triclinic Na₂CdZn₃AlGaSe₈ [P1, #1] | HSE06 | unit cell volume: 412.6 Å³ | number of formula units Z: 1
cubic lanthanum trialuminide (LaAl₃) [Pm3̄m, #221] | HISS | unit cell volume (4 atoms): 86.96 Å³
Ca3SnF2 [Cmcm] | HSE06 | unit cell volume (24 atoms): 554.4 Å³
orthorhombic Mg₂AgBr₅ [Cmcm, #63] | r²SCAN+D3(BJ) | unit cell volume (Z = 4): 857.8 Å³
monoclinic GaB₃PAs₃ [Cm, #8] | HSE06 | unit cell volume (16 atoms): 241.4 Å³
orthorhombic BaPd [Pnma, #62] | r²SCAN | unit cell volume (Z = 4): 244.6 Å³
CuPN2 [I-42d] | HSE06 | unit cell volume: 153.1 Å³ | number of formula units Z: 4
cerussite (PbCO3) [Pnma] | HSE06+D3 (remark: D3 may have made this false) | unit cell volume: 268.0 Å³ | number of atoms in the cell: 20
RaCaOsO6 [P312] | r²SCAN | unit cell volume (9 atoms): 154.4 Å³
orthorhombic KNiCrF₆ [Imma, #74] | r²SCAN | unit cell volume: 522.4 Å³ | number of formula units Z: 4
pyrochlore yttrium hafnate | r²SCAN | unit cell volume: 1143 Å³ | number of atoms in the cell: 88 | volume per atom: 12.99 Å³
tetragonal Ru₄Ni₂AlIn₅ [I4/mmm, #139] | PBEsol | unit cell volume (24 atoms): 367.4 Å³
cubic vanadium (V) [Fd3̄m, #227] | EAM (force field) | unit cell volume: 345.2 Å³ | number of atoms in the cell: 24 | volume per atom: 14.38 Å³
omega-Zr [P6/mmm] | HSEsol | unit cell volume: 67.42 Å³ | number of atoms in the cell: 3 | volume per atom: 22.47 Å³
rhombohedral BiAlO₃ [R3m, #160] | PBE | unit cell volume (hexagonal axes): 173.1 Å³ | number of atoms in the cell: 15
AgSnSb [F-43m] | HISS+SOC | unit cell volume (12 atoms): 313.9 Å³ | volume per atom: 26.16 Å³
triclinic Ca₂Sn₃Zn [P1, #1] | PBEsol | unit cell volume (6 atoms): 151.8 Å³
rhombohedral TaSi₇C₈ [R3m, #160] | PET-OMat-S (machine-learned potential) | unit cell volume (hexagonal axes, Z = 3): 525.8 Å³
monoclinic NbSbO₅ [P2₁/c, #14] | HSE06 | unit cell volume: 331.5 Å³ | number of atoms in the cell: 28
tetragonal TiAuAg₂ [P4/mmm, #123] | SevenNet-0 (machine-learned potential) (remark: doubtful: it relaxed to a cell whose proportions differ from the given one's by over 8%) | unit cell volume (4 atoms): 70.93 Å³ | volume per atom: 17.73 Å³
monoclinic RhRu₃Ni₂ [Pm, #6] | SevenNet-0 (machine-learned potential) | unit cell volume (Z = 1): 78.74 Å³ | volume per atom: 13.12 Å³
monoclinic Mn₅Pd₁₄ [C2/m, #12] | PBE | unit cell volume: 592.0 Å³ | number of atoms in the cell: 38 | volume per atom: 15.58 Å³
rhombohedral indium fluoride (InF₃) [R3̄c, #167] | r²SCAN | unit cell volume (hexagonal axes): 354.5 Å³ | number of formula units Z: 6
cubic Lu₃Al [Pm3̄m, #221] | mBEEF | unit cell volume: 95.91 Å³ | number of atoms in the cell: 4 | volume per atom: 23.98 Å³